* Cs2LaGaCl6 (Fm-3m): HSE06 calculated band gap 4.2 eV
* orthorhombic Ru<sub>7</sub>Rh (Cmm2): LAK calculated band gap 0.0 eV
* Sc4Rh3Al (P4/mmm): r²SCAN calculated band gap 0.0 eV
* orthorhombic Sc<sub>2</sub>ZrFeCu<sub>2</sub>Al<sub>3</sub> (Amm2): r²SCAN calculated band gap 0.0 eV
* orthorhombic Pt<sub>5</sub>Cd (Cmmm): r²SCAN calculated band gap 0.0 eV
* Al2PAs (P-4m2), on the lattice of Ga2PAs: GW (G0W0@PBE) calculated band gap 2.1 eV
* rhombohedral NaLaTe<sub>2</sub> (R-3m): DSH calculated band gap 2.4 eV
* Na3LiPa2S6 (C2/m): HSE06 calculated band gap 2.2 eV
* geikielite (MgTiO<sub>3</sub>) (R-3), uniaxially strained by -2.4% along [1-100]: HSE06 calculated band gap 5.3 eV; vs measured: unstrained MgTiO3 (R-3): band gap 3.7 eV (298 K)
* tetragonal Hf<sub>2</sub>Ni<sub>2</sub>Zn (P4/mbm): r²SCAN calculated band gap 0.0 eV
* monoclinic Tl<sub>3</sub>NpBr<sub>7</sub> (Cm): r2SCAN+rVV10 calculated band gap 1.0 eV
* triclinic AgCuPd<sub>2</sub>F<sub>8</sub> (P-1): HSE06 calculated band gap 0.0 eV
* In2Si2S3O3 (P1), +2% uniaxial strain along [001], other dimensions held: HSE06 calculated band gap 2.7 eV
* RhCo4Pt3 (C2/m), (010) surface, 4.0 Å film: WC calculated band gap 0.0 eV
* cubic Ti<sub>2</sub>NiAg (Fm-3m), at the lattice parameters of Sc<sub>2</sub>NiAg: r²SCAN calculated band gap 0.0 eV
* monoclinic NaGaNpO<sub>5</sub> (C2/c): r2SCAN+U calculated band gap 2.5 eV